[PET-OMAD-S (machine-learned potential)] SrCa3Au2Sb2 (space group P-4m2): unit-cell volume (8 atoms) = 209.3 Å³
[r²SCAN] Sc2SiTe (space group I41/amd, tetragonal): unit-cell volume (16 atoms) = 371.4 Å³
[PET-OMAD-S (machine-learned potential)] MgRu2ScZr2 (space group P4mm, tetragonal): unit-cell volume = 110.7 Å³, number of formula units Z = 1
[LDA] BaSrZnWO6 (space group F-43m): unit-cell volume = 501.0 Å³, number of atoms in the cell = 40
[r²SCAN] MnNi4Zr (space group F-43m, cubic): unit-cell volume = 307.0 Å³, number of formula units Z = 4, volume per atom = 12.79 Å³
[r²SCAN] Na5Te3 (space group I4/m, tetragonal): unit-cell volume (Z = 4) = 904.6 Å³
[r²SCAN+rVV10] Cs3Ag2PbCl9 (space group P-3m1): unit-cell volume = 432.3 Å³, number of atoms in the cell = 15
[MACE-MPA-0+D3(BJ) (machine-learned potential)] C16H8Br2N2O2 (space group P21/c): unit-cell volume = 707.9 Å³, number of formula units Z = 2
[GGA-PBEsol] Ge2S3SnTe (space group Cm, monoclinic): unit-cell volume = 333.5 Å³, number of atoms in the cell = 14
[GGA-PBE] TiIn3O6 (space group R3): unit-cell volume (hexagonal axes, Z = 3) = 381.6 Å³
[GGA-PBEsol] BTa (space group Fm-3m, cubic): unit-cell volume = 95.03 Å³, number of formula units Z = 4
[LDA] AgAuN4Te2 (space group P-1, triclinic): unit-cell volume = 189.2 Å³, number of atoms in the cell = 8
[SevenNet-l3i5 (machine-learned potential)] Cu3Si2GeP6 (space group C2): unit-cell volume (Z = 2) = 440.5 Å³
[PET-OMat-S (machine-learned potential)] trirutile O6Ta2V (remark: not the ground state): unit-cell volume = 216.6 Å³, number of atoms in the cell = 18
[r²SCAN] Ag2GaSc3 (space group P4/mmm, tetragonal): unit-cell volume = 117.0 Å³, number of formula units Z = 1, volume per atom = 19.50 Å³
[GGA-PBEsol] AlInS2Te2Zn (space group C2, monoclinic): unit-cell volume (14 atoms) = 375.8 Å³, volume per atom = 26.84 Å³